Simulation summary

Mg₄As₂S (space group Fd3̄m) by r2SCAN+rVV10 -> unit-cell volume (Z = 8) 1308 Å³
Hf2N2O (space group I4/mmm) by DFT (r2SCAN) -> unit-cell volume 171.5 Å³, number of atoms in the cell 10
CuGeBi (space group P3m1) by PET-OMat-S (machine-learned potential) -> unit-cell volume 65.40 Å³, number of formula units Z 1, volume per atom 21.80 Å³
Rb₂K₃InBr₆ (space group C2/m) by r2SCAN+rVV10 -> unit-cell volume (24 atoms) 881.3 Å³, volume per atom 36.72 Å³
PdAu (space group I4/mmm) by EAM (force field) -> unit-cell volume 253.5 Å³, number of formula units Z 8, volume per atom 15.84 Å³
LaHfGa2 (space group Cmmm) by HISS -> unit-cell volume 177.4 Å³, number of atoms in the cell 8
cubic AlSb by PET-MAD-S 1.6+D3(BJ) (machine-learned potential) -> unit-cell volume (8 atoms) 232.8 Å³
ScZrIr₄ (space group F4̄3m) by PET-OMat-S (machine-learned potential) -> unit-cell volume 407.4 Å³, number of atoms in the cell 24
ErNiAl4 (space group Cmcm) by DFT (r2SCAN) -> unit-cell volume (24 atoms) 402.5 Å³, volume per atom 16.77 Å³
Ba₄Mg₄SbAs₃F₄ (space group P4mm) by DFT (r2SCAN) -> unit-cell volume 383.4 Å³, number of formula units Z 1
Ba₄Sb₂ICl (space group R3̄m) by r2SCAN+rVV10 -> unit-cell volume (hexagonal axes) 1007 Å³, number of atoms in the cell 24, volume per atom 41.96 Å³
α-GaN by GFN1-xTB (tight binding) -> unit-cell volume 51.83 Å³, number of atoms in the cell 4
ZnCdGe2O6 (space group R3) by DFT (PBEsol) -> unit-cell volume (hexagonal axes) 301.9 Å³, number of atoms in the cell 30
Pb₄Po₃Te (space group Pm3̄m) by optB88-vdW -> unit-cell volume (Z = 1) 293.4 Å³
ScNbO₄ (space group Pnc2) by DFT (r2SCAN) -> unit-cell volume (12 atoms) 140.2 Å³
Ca2As2O5 (space group Pnma) by DFT (r2SCAN) -> unit-cell volume (36 atoms) 530.6 Å³
ZnZrO₃ (space group R3c) by DFT (PBEsol) -> unit-cell volume (hexagonal axes, 30 atoms) 347.2 Å³
Cs₂BaMnBr₆ (space group P3̄m1) by hybrid DFT (HSE06) -> unit-cell volume 432.5 Å³, number of atoms in the cell 10
CaLaCu₂Si₄ (space group Amm2) by DFT (r2SCAN) -> unit-cell volume (Z = 2) 290.7 Å³
MgTiCu₄ (space group F4̄3m) by PET-OMAD-S (machine-learned potential) -> unit-cell volume 319.8 Å³, number of atoms in the cell 24
antifluorite K₂SnCl₆ by PET-OMAD-S (machine-learned potential) -> unit-cell volume 984.9 Å³, number of formula units Z 4, volume per atom 27.36 Å³
Sb₂Te₃ (space group Pnma) by PET-OMAD-S+D3(BJ) (machine-learned potential) -> unit-cell volume (Z = 4) 586.8 Å³
Rb₃KLi₂Bi₂ (space group P3m1) by r2SCAN+rVV10 -> unit-cell volume 305.8 Å³, number of atoms in the cell 8
Y₃Au₂In (space group P4/mmm) by DFT (r2SCAN) -> unit-cell volume 145.4 Å³, number of atoms in the cell 6
Na₂H₄O₂BrI (space group Pmm2) by DFT (PBEsol) -> unit-cell volume (Z = 1) 171.0 Å³, volume per atom 17.10 Å³
TlSe-type InGaSe₂ by PET-OMAD-S (machine-learned potential) -> unit-cell volume 393.7 Å³, number of formula units Z 4
RbLiCdS2 (space group F222) by DFT (PBEsol) -> unit-cell volume (20 atoms) 470.6 Å³, volume per atom 23.53 Å³
Li₃NbO₄ (space group C2/m) by DFT (r2SCAN) -> unit-cell volume (Z = 4) 343.4 Å³
Hf₈C₂N₃ (space group C2/m) by PET-OMat-S (machine-learned potential) -> unit-cell volume (26 atoms) 381.3 Å³
Ti4IrCu3 (space group P4mm) by DFT (PBEsol) -> unit-cell volume 113.1 Å³, number of atoms in the cell 8, volume per atom 14.13 Å³
Hg₃S₂F₂ (space group I2₁3) by r2SCAN+rVV10 -> unit-cell volume (28 atoms) 529.5 Å³
Sr₂Cu₂Al (space group R3̄m) by PET-OMat-S (machine-learned potential) -> unit-cell volume (hexagonal axes) 441.0 Å³, number of atoms in the cell 15